VMo [No. 221]
functional: DFT-PBEsol
cell volume V: 27.99 Å³
number of formula units Z: 1

CdIn2GeN4 [No. 121]
functional: vdW-DF2
cell volume V (16 atoms): 252.7 Å³
volume per atom: 15.79 Å³

Zr3Ti2Pt3 [No. 193]
functional: DFT-r2SCAN
cell volume V: 294.2 Å³
number of atoms in the cell: 16

RbNaTl2Cl8 [I-4]
functional: r²SCAN+rVV10
cell volume V: 691.9 Å³
number of formula units Z: 2

Hf2Zr2C3P [No. 166]
functional: optB88-vdW
cell volume V (hexagonal axes): 340.6 Å³
number of formula units Z: 3

GaP [No. 166]
functional: DFT-PBE
cell volume V (hexagonal axes): 253.5 Å³
number of atoms in the cell: 12

GaAl2P3 [No. 9]
functional: DFT-HSE06
cell volume V (Z = 4): 491.5 Å³

Sr3Hf2PbO9 [No. 164]
functional: SevenNet-0 (machine-learned potential)
cell volume V: 220.0 Å³
number of formula units Z: 1

AgNb8Mo3O30(O2) [No. 1]
functional: DFT-r2SCAN
cell volume V (Z = 1): 622.6 Å³

SrCuNiP2 [No. 5]
functional: PET-OMat-S (machine-learned potential)
cell volume V: 481.4 Å³
number of formula units Z: 6

Mo4SSe7 [No. 156]
functional: GFN1-xTB (tight binding)
remark: doubtful: it relaxed to a cell whose proportions differ from the given one's by over 8%
cell volume V (12 atoms): 239.5 Å³

YAg2 [No. 139]
functional: DFT-r2SCAN
cell volume V: 127.4 Å³
number of formula units Z: 2
volume per atom: 21.24 Å³

CdMg3O4 [No. 166]
functional: DFT-r2SCAN
cell volume V (hexagonal axes): 245.1 Å³
number of atoms in the cell: 24
volume per atom: 10.21 Å³

BaGeF4 [No. 38]
functional: PET-MAD-S 1.6 (machine-learned potential)
cell volume V (Z = 2): 217.8 Å³

Ga3AlSbAs3 [P3m1]
functional: r²SCAN+SOC
cell volume V (8 atoms): 194.1 Å³

LuNiIn2 [No. 63]
functional: DFT-PBEsol
cell volume V (16 atoms): 311.2 Å³
volume per atom: 19.45 Å³

Sr3FeSb2O9 [No. 12]
functional: r²SCAN+U
cell volume V (30 atoms): 390.0 Å³

SnSi5C2Ge4 [No. 8]
functional: GFN1-xTB (tight binding)
cell volume V: 455.1 Å³
number of formula units Z: 2

LaZnAl2Ge [No. 42]
functional: optB88-vdW
cell volume V (Z = 4): 412.5 Å³

Sn4GeS3Te2 [No. 8]
functional: DFT-PBEsol
cell volume V: 511.3 Å³
number of formula units Z: 2

BiInS3 [Pnma]
functional: DFT-r2SCAN
cell volume V: 490.6 Å³
number of formula units Z: 4

Sr3Ir2O7 [C2/c]
functional: DFT-r2SCAN
cell volume V: 635.5 Å³
number of formula units Z: 4

Hf2FePtSb2 [No. 122]
functional: DFT-PBEsol
cell volume V (Z = 4): 468.8 Å³

NaY2BiS2 [No. 164]
functional: DFT-r2SCAN
cell volume V (6 atoms): 154.1 Å³
volume per atom: 25.68 Å³